When Cu2AgSbTe4 (C2/m) is calculated with MACE-MPA-0 (machine-learned potential), the unit cell volume (Z = 2) is 416.2 Å³ and the volume per atom is 26.01 Å³.
We ran r2SCAN meta-GGA on LiCuSc2Se4 (I-42m) and found that its volume of the conventional unit cell is 402.7 Å³, its number of atoms in the cell is 16 and its volume per atom is 25.17 Å³.
When Au5Al (Cmmm) is calculated with HSE06 hybrid DFT, the unit-cell volume is 204.8 Å³ and the number of atoms in the cell is 12.
We ran LAK on CuMnO2 (C2/m) and found that its unit cell volume is 96.08 Å³ and its number of formula units Z is 2.
When Ta5V (P4/mmm) is calculated with r2SCAN meta-GGA, the unit cell volume is 103.9 Å³ and the number of atoms in the cell is 6.
When Ta2NbN3 (Amm2) is calculated with SevenNet-0 (machine-learned potential), the conventional cell volume is 132.1 Å³, the number of atoms in the cell is 12 and the volume per atom is 11.01 Å³.
When cubic Laves phase NpNi2 is calculated with r2SCAN meta-GGA, the cell volume V is 357.4 Å³ and the number of atoms in the cell is 24.
We ran r2SCAN meta-GGA on CaLaMnC2 (Pnma) and found that its unit cell volume is 348.0 Å³ and its number of formula units Z is 4.
When MnP-type WP is calculated with PET-OMAD-S (machine-learned potential), the conventional cell volume is 114.4 Å³, the number of formula units Z is 4 and the volume per atom is 14.30 Å³.
When YRhGa (Pnma) is calculated with r2SCAN meta-GGA, the volume of the conventional unit cell is 227.5 Å³, the number of atoms in the cell is 12 and the volume per atom is 18.96 Å³.
When Mn9Pd9C2 (P42/m) is calculated with r2SCAN meta-GGA, the unit-cell volume is 566.8 Å³ and the number of formula units Z is 2.
When Sc6PAs5 (C2/m) is calculated with PET-OMat-S (machine-learned potential), the volume of the unit cell is 488.7 Å³ and the number of atoms in the cell is 24.